Sr2GaSbO6 in R-3 was studied in HSE06 hybrid DFT, where its unit cell volume (hexagonal axes, 30 atoms) equals 364.8 Å³.
ordered Si0.875Ge0.125 in R3 was studied in Tersoff (force field), where its volume of the conventional unit cell (hexagonal axes) equals 447.3 Å³ and its number of atoms in the cell equals 24.
Within r2SCAN meta-GGA, BiNb11Te16 in Pm is found to have a unit cell volume of 773.4 Å³ and a number of formula units Z of 1.
AuAgCu2 in I4/mmm was studied in r2SCAN+D3(BJ), where its unit cell volume equals 113.1 Å³ and its number of formula units Z equals 2.
Within DFT (PBE), VFeCoNi in Pmmm (remark: doubtful) is found to have a unit cell volume of 45.05 Å³ and a number of formula units Z of 1.
Ca4CoNiO6 in C2/m was studied in r2SCAN meta-GGA (remark: doubtful: the cells may be in different spin or electronic states, so their differences needn't come from the stated change), where its volume of the conventional unit cell (24 atoms) equals 297.2 Å³ and its volume per atom equals 12.38 Å³.
Within PBE+D3(BJ), GaAlSbAs in Pm is found to have a conventional cell volume of 207.9 Å³ and a number of atoms in the cell of 8.
MgB2H2F6 in R-3 was studied in r2SCAN meta-GGA, where its unit-cell volume (hexagonal axes, 33 atoms) equals 397.0 Å³.
CuGaAsCl in I212121 was studied in PBE+D3(BJ), where its cell volume (Z = 4) equals 350.7 Å³ and its volume per atom equals 21.92 Å³.
K4Ru4Zn2As5 in I4/mmm was studied in r2SCAN+rVV10, where its unit-cell volume equals 636.9 Å³ and its number of formula units Z equals 2.
Within AM05, D022 vanadium trialuminide in I4/mmm is found to have a unit cell volume (Z = 2) of 115.2 Å³.
ordered HgGeP1.5Sb0.5 in C2 was studied in HISS+SOC, where its volume of the unit cell equals 379.7 Å³ and its number of atoms in the cell equals 16.
YNiP in P63/mmc was studied in mBEEF, where its cell volume (Z = 2) equals 100.9 Å³.
Sc3As2S in Immm was studied in HISS, where its cell volume equals 232.7 Å³ and its number of formula units Z equals 2.
In3Ga3AsP5 in Pm was studied in GFN1-xTB (tight binding), where its volume of the unit cell equals 613.1 Å³ and its number of formula units Z equals 2.
Within DFT (PBEsol), Cr2TiTa2C5 in R3m is found to have a unit cell volume (hexagonal axes, Z = 3) of 292.8 Å³.